Simulation summary

rutile ruthenia by PBEsol => unit-cell volume 61.76 Å³, number of atoms in the cell 6
Mo1 Si2 Ti1 in Pmn2_1 by PBE => unit-cell volume 116.7 Å³, number of formula units Z 2
Al6 As5 P1 in R3 by PBEsol => unit-cell volume (hexagonal axes, 36 atoms) 809.4 Å³
S4 Sb3 in P-3m1 by r2SCAN+rVV10 => unit-cell volume 1042 Å³, number of formula units Z 6, volume per atom 24.81 Å³
copper(II) sulphide in P4_2/mmc by LDA => unit-cell volume 68.30 Å³, number of atoms in the cell 4, volume per atom 17.08 Å³
Al3 Ru8 Sn2 Ta3 in Pm-3m by r2SCAN+rVV10 => unit-cell volume 237.0 Å³, number of atoms in the cell 16
N2 Pa1 in C2/m by r2SCAN => unit-cell volume (Z = 4) 161.5 Å³, volume per atom 13.46 Å³
SbI3 in C2/m by rVV10 => unit-cell volume 668.5 Å³, number of atoms in the cell 16
As2 B1 In4 P1 Sb2 in Cm by PET-MAD-S 1.6+D3(BJ) (machine-learned potential) => unit-cell volume (20 atoms) 523.8 Å³
Al9 Mo2 Ru1 in P312 by HSE06 => unit-cell volume (Z = 1) 178.3 Å³, volume per atom 14.86 Å³
Cd1 Ru1 Y4 in F-43m by r2SCAN => unit-cell volume (96 atoms) 2527 Å³
ordered BeBr0.5Cl1.5 in P2_1 by HSE06 => unit-cell volume 328.0 Å³, number of atoms in the cell 12, volume per atom 27.33 Å³